DFT results

Q: What does r2SCAN give for LiRh4SbAs2 (P4/mmm, tetragonal)?
A: The volume of the unit cell (Z = 1) is 138.6 Å³.

Task: estimate the r2SCAN+D3(BJ)-ATM result for BaSr3AsBiO (I4mm, tetragonal).
Answer: cell volume V 427.6 Å³ and number of formula units Z 2

Q: What does r2SCAN+rVV10 give for Cs2LiCuTeSe (P4/nmm, tetragonal)?
A: The volume of the conventional unit cell (12 atoms) is 355.4 Å³.

Task: estimate the LDA result for InGa2Al3P6 (Pm, monoclinic).
Answer: volume of the conventional unit cell 249.9 Å³ and number of atoms in the cell 12

Task: estimate the PBEsol result for TiCrC2 (R-3m).
Answer: unit-cell volume (hexagonal axes) 107.3 Å³ and number of formula units Z 3

Task: estimate the SevenNet-l3i5+D3(BJ) (machine-learned potential) result for scheelite-type zirconium germanate.
Answer: volume of the conventional unit cell (24 atoms) 256.1 Å³

Task: estimate the HSE06 result for InAu2Sb (R-3m, rhombohedral).
Answer: conventional cell volume (hexagonal axes) 275.7 Å³ and number of atoms in the cell 12

Q: What does r2SCAN give for RuVSbO6 (P42nm)?
A: The unit-cell volume (Z = 2) is 194.8 Å³.

Q: What does r2SCAN give for HfRuRh2In2 (P4mm, tetragonal)?
A: The unit cell volume (6 atoms) is 99.78 Å³.

Q: What does MS-B86bl give for CaNiAgSi2 (I-4m2, tetragonal)?
A: The cell volume is 172.0 Å³ and the number of formula units Z is 2.

Q: What does MACE-MPA-0 (machine-learned potential) give for IrTl2SbO8 (Cmmm, orthorhombic)?
A: The volume of the conventional unit cell is 329.0 Å³, the number of atoms in the cell is 24 and the volume per atom is 13.71 Å³.

Task: estimate the r2SCAN result for Cr2Be3Si (P4332, cubic).
Answer: unit-cell volume (24 atoms) 237.4 Å³

Q: What does HSE06 give for In4Al3P5As2 (R3m, rhombohedral)?
A: The volume of the unit cell (hexagonal axes) is 1010 Å³ and the number of atoms in the cell is 42.

Task: estimate the r2SCAN+rVV10 result for Cu2GaAlTe4 (I-4).
Answer: cell volume V 432.3 Å³, number of formula units Z 2 and volume per atom 27.02 Å³

Q: What does r2SCAN give for Nb6IrPd (I4/mmm)?
A: The unit cell volume is 274.2 Å³, the number of formula units Z is 2 and the volume per atom is 17.13 Å³.

Task: estimate the RPBE result for tantalum mononitride (I41md, tetragonal).
Answer: cell volume (8 atoms) 88.80 Å³ and volume per atom 11.10 Å³

Q: What does PET-OMat-S (machine-learned potential) give for In2Al3As3Bi2 (Imm2)?
A: The cell volume is 591.4 Å³ and the number of atoms in the cell is 20.

Task: estimate the r2SCAN result for lutetium monohydride (P-3m1, trigonal).
Answer: unit cell volume 61.52 Å³, number of formula units Z 2 and volume per atom 15.38 Å³

Q: What does PBEsol give for ordered SnS0.5Se0.5 (C2/m, monoclinic)?
A: The unit-cell volume (16 atoms) is 399.5 Å³.

Task: estimate the r2SCAN+rVV10 result for Tl2CN2 (I4/mmm).
Answer: volume of the unit cell 200.0 Å³ and number of atoms in the cell 10

Task: estimate the RPBE result for antimony sulfobromide (Pnma, orthorhombic) (remark: it relaxed far from the starting structure).
Answer: cell volume V (12 atoms) 499.7 Å³

Q: What does r2SCAN+U give for Ba2CuZnMn2F14 (C2/c, monoclinic)?
A: The unit-cell volume is 1048 Å³ and the number of formula units Z is 4.

Q: What does r2SCAN+rVV10 give for KP8 (P-1)?
A: The unit cell volume is 958.0 Å³, the number of formula units Z is 4 and the volume per atom is 26.61 Å³.

Task: estimate the PBEsol result for Ag3Cu3SnSb (Pmm2, orthorhombic).
Answer: cell volume 131.1 Å³, number of atoms in the cell 8 and volume per atom 16.39 Å³

Task: estimate the r2SCANh result for InAsTe3 (P21/m, monoclinic).
Answer: volume of the unit cell 310.9 Å³ and number of formula units Z 2

Task: estimate the r2SCAN+rVV10 result for Tl2PdAs2Se6 (P-3, trigonal).
Answer: unit cell volume (11 atoms) 286.4 Å³

Task: estimate the PET-OMAD-S (machine-learned potential) result for Y2RhAuAl4 (Amm2, orthorhombic).
Answer: conventional cell volume 298.2 Å³ and number of formula units Z 2

Task: estimate the r2SCAN result for La2GaAl2Si (P-6m2, hexagonal).
Answer: unit-cell volume (6 atoms) 143.2 Å³

Q: What does GAM give for Hf6GeBi2 (P-6, hexagonal) (remark: doubtful: it relaxed to a cell whose proportions differ from the given one's by over 8%)?
A: The conventional cell volume is 199.7 Å³ and the number of atoms in the cell is 9.

Q: What does PET-MAD-S 1.6 (machine-learned potential) give for Au2CdSiS4 (I-42m)?
A: The conventional cell volume (16 atoms) is 349.8 Å³ and the volume per atom is 21.86 Å³.

Task: estimate the r2SCAN result for Sc5SiSe4 (I4/m, tetragonal).
Answer: cell volume (Z = 2) 409.6 Å³

Q: What does r2SCAN give for KCuP2O6 (C2/c, monoclinic)?
A: The unit cell volume is 576.0 Å³, the number of formula units Z is 4 and the volume per atom is 14.40 Å³.